{"formula": "Nb2NiSe4", "sg": "#12", "xc": "DFT-r2SCAN", "total spin moment [μB per formula unit]": 0.00}
{"formula": "B3CN3", "sg": "#9", "xc": "DFT-r2SCAN", "magnetic moment [μB/formula unit]": 0.00}
{"formula": "ZnMn3O2Cl4", "sg": "#5", "xc": "r2SCAN+U+rVV10", "total magnetic moment per formula unit [μB]": 0.00}
{"formula": "Tm2In3", "sg": "#83", "xc": "DFT-r2SCAN", "remark": "4f moments left out", "net moment [μB per formula unit]": 0.00}
{"formula": "NaHgF3", "sg": "#131", "xc": "DFT-r2SCAN", "magnetic moment [μB/formula unit]": 0.00}
{"formula": "HfZrTi2V2Ru2", "sg": "#115", "xc": "DFT-r2SCAN", "magnetic moment per formula unit [μB]": 0.00}
{"formula": "KHgBrCl", "sg": "I4/mmm", "xc": "r2SCAN+rVV10", "magnetic moment per formula unit [μB]": 0.00}
{"formula": "scandium vanadate", "sg": "#62", "xc": "r2SCAN+rVV10", "total magnetic moment per formula unit [μB]": 0.00}